DFT results

formula, space group, functional, result
Mg(HSeO3)2·4H2O, #15, r²SCAN+rVV10, "rms displacement of Mg along the a axis at 298 K 0.115 Å; Mg rms displacement from equilibrium along b, ⟨u_b²⟩^(1/2), at 298 K 0.123 Å; rms displacement of Mg along c at 298 K 0.109 Å; rms displacement of H along the a axis at 298 K 0.193 Å; H rms displacement from equilibrium along b, ⟨u_b²⟩^(1/2), at 298 K 0.191 Å; rms displacement of H along c at 298 K 0.192 Å"
brown phase BaCuNd2O5, -, r2SCAN, rms displacement of Ba along c at 298 K 0.085 Å; rms displacement of Ba perpendicular to c at 298 K 0.088 Å; rms displacement of Nd along c at 298 K 0.068 Å; rms displacement of Nd perpendicular to c at 298 K 0.061 Å; rms displacement of Cu along c at 298 K 0.057 Å; rms displacement of Cu perpendicular to c at 298 K 0.070 Å
BaCaF7Sb, #14, r2SCAN, "rms displacement of Ba along the a axis at 298 K 0.126 Å; Ba rms displacement from equilibrium along b, ⟨u_b²⟩^(1/2), at 298 K 0.118 Å; rms displacement of Ba along c at 298 K 0.125 Å; rms displacement of Ca along the a axis at 298 K 0.112 Å; Ca rms displacement from equilibrium along b, ⟨u_b²⟩^(1/2), at 298 K 0.112 Å; rms displacement of Ca along c at 298 K 0.111 Å"
BaTm2NiO5, Immm, r²SCAN+U, "rms displacement of Ba along the a axis at 298 K 0.100 Å; Ba rms displacement from equilibrium along b, ⟨u_b²⟩^(1/2), at 298 K 0.075 Å; rms displacement of Ba along c at 298 K 0.084 Å; rms displacement of Tm along the a axis at 298 K 0.066 Å; Tm rms displacement from equilibrium along b, ⟨u_b²⟩^(1/2), at 298 K 0.061 Å; rms displacement of Tm along c at 298 K 0.056 Å"